| Formula | Theory | Valence offset (film less substrate) [eV] | Conduction offset (film less substrate) [eV] |
|---|---|---|---|
| Cmc21 Ge2ON2(110) on Pna21 ZnGeN2(010) | r2SCAN+rVV10 with HSE06 band edges | -1.32 | -0.128 |
| Ag3PO4(110)/Y3Al5O12(110) interface | r2SCAN+rVV10 with HSE06 band edges | 0.84 | -3.63 |
| MgO(100)/CuAlS2(110) interface | r2SCAN+rVV10 with HSE06 band edges | -1.18 | 2.38 |
| Sr2Si(001)/K3P(0001) interface | r2SCAN+rVV10 with HSE06 band edges | 0.69 | 0.61 |
| CuScO2(10-10)/ScAl3N4(010) [wurtzite (11-20)] interface | r2SCAN+rVV10 with HSE06 band edges | 0.04 | -1.35 |
| Ca3SnO(110)/Rb2S(111) interface | r2SCAN+rVV10 with HSE06 band edges | 3.05 | 0.33 |
| LaCuOSe(100)/Cu2CdSiTe4(110) interface | r2SCAN+rVV10 with HSE06 band edges | -0.34 | 1.15 |
| cubic LaAlO3(110)/CuAlSe2(110) interface | r2SCAN+rVV10 with HSE06 band edges | -3.11 | -0.553 |